## BeCN2 (P2_1/c)
r2SCAN results
unit cell volume: 120.5 Å³
number of atoms in the cell: 16

## AgAlGe2O6 (C2/c)
r2SCAN results
unit cell volume: 550.4 Å³
number of atoms in the cell: 40